Calculated properties

crystal & symmetry & system & method & remark & result & experiment \\
\hline
Rb$_{2}$CuAgC$_{4}$ & #164 & - & HSE06 hybrid DFT & - & cell volume per atom 32.6 A^3/atom & - \\
MnTcO$_{4}$ & #2 & - & r2SCAN+U & - & magnetic moment per atom 0.00 μB per atom & - \\
Tb$_{2}$Rh$_{3}$Sn$_{5}$ & #72 & - & DFT (PBEsol) & - & density 9.58 g/cc; D(E$_{F}$) 0.55 per eV per atom & - \\
half-Heusler HfNiSn & #216 & - & r2SCAN meta-GGA & - & compression modulus 138 GPa & - \\
Mg3Zn & P63/mmc & - & r2SCAN meta-GGA & - & density 2.93 g/cc; formation energy with respect to competing phases 29 meV atom⁻¹; cohesive energy per atom 1.68 eV/atom; D(E$_{F}$) 0.30 per eV per atom & Mg3Zn (amorphous): density = 2.65 g/cm³ (metallic glass) \\
CdZnO$_{2}$ & #156 & - & DFT (PBEsol) & - & cell volume per atom 13.9 A^3/atom & - \\
Ca$_{2}$Cu$_{2}$I & #166 & - & r2SCAN meta-GGA & - & magnetic moment per atom 0.00 μB per atom & - \\
Zn$_{3}$PF$_{3}$ & #107 & - & r2SCAN+rVV10 & - & magnetic moment per atom 0.00 μB per atom & - \\
Li$_{2}$YbO$_{2}$ & #164 & - & r2SCAN meta-GGA & - & formation energy from the elements -2.39 eV/atom & - \\
PbCdF$_{6}$ & #148 & - & r2SCAN meta-GGA & - & density 5.77 g/cc; formation energy with respect to competing phases -21 meV atom⁻¹; cohesive energy per atom 3.39 eV/atom & - \\
Li$_{3}$Y(BO$_{3}$)$_{2}$ & #14 & - & r2SCAN meta-GGA & - & density 3.03 g/cc; formation energy with respect to competing phases 31 meV atom⁻¹; cohesive energy per atom 5.98 eV/atom & - \\
alpha-LuAlB$_{4}$ & - & - & r2SCAN, for the best-conducting or the mean polarisation & above a zero of ε1 at 3.90 eV that is too damped to count & E$_{pl}$ of the lowest plasmon mode (best-conducting or average polarization) 20.36 eV & - \\
HfZr$_{2}$SnS$_{8}$ & #8 & 2D sheet, 1L & PBE+D3(BJ) & - & cleavage energy 0.37 J m-2 & - \\
ScB2C2 & P4/mbm & - & DFT-LDA & - & formation energy from the elements -0.45 eV/atom & - \\
B2 ScCd & - & - & DFT (PBEsol) & - & density of electronic states g(E) within roughly 0.2 eV on either side of the Fermi level 1.072 states/eV per atom; mean Fermi speed 3.250 10⁵ m/s; unscreened plasma energy averaged over polarisation directions 4.158 eV; direction-averaged resistivity scaling figure of merit (ρ$_{0λ}$) 11.27 10⁻¹⁶ Ω m² & - \\
hcp Ti & - & +1.6% equibiaxial strain in (0001), other strain components zero & DFT (PBEsol) & - & average distance from each atom to its closest neighbor 2.856 Å; smallest first-neighbour distance of titanium 2.856 Å; largest Ti–ligand distance in the first coordination shell 2.949 Å & - \\